Li2NiO2 (P-3m1) was studied in r2SCAN+U shifted to the HSE06 gap, where its refractive index n (λ → ∞) equals 1.84, its high-frequency dielectric constant equals 3.38, its refractive index at a wavelength of 589 nm equals 1.87, its birefringence in the long-wavelength limit equals 0.010, its birefringence at 589 nm equals 0.011 and its V_d equals 40.
Within DFT (r2SCAN), Ca2Au3InGe4 (P-4m2) is found to have a D_calc of 8.47 g/cm³.
Ta2MnC (P63/mmc) (double counting: fixed, bands: r2scan, kelvin: 600) was studied in r2SCAN+DMFT at 600 K with a fixed double counting, paramagnetic, where its DMFT spectral gap in the paramagnetic state equals 0.0 eV, its long-time local moment from DMFT equals 3.08 μB and its instantaneous local moment (DFT+DMFT) equals 3.39 μB.
LaB2C2 (I4/mcm) was studied in DFT (r2SCAN), where its closest B–C contact distance equals 1.53 angstrom and its closest La–C contact distance equals 2.85 angstrom.
Within r2SCAN-L, Sc5As4Se (I4/m) (remark: doubtful: it includes the strain energy of another functional's geometry) is found to have an E_f of -1.6 eV/atom.
Within DFT (r2SCAN), Dy2MgTa2WN6 (Cmcm) is found to have a D_calc of 11.97 g/cm³ and an energy relative to competing phases of 50 meV/atom.
teschemacherite (NH4HCO3) was studied in r2SCAN+rVV10, where its splitting of the top two valence bands equals 0.00 eV.
Within r2SCAN with HSE06 band edges, a crystalline NbZrN2 gate electrode on a-HfSiO4, with 7 O/nm² at the interface (remark: a learned potential made the glass; doubtful) is found to have a hole barrier height of 3.626 eV.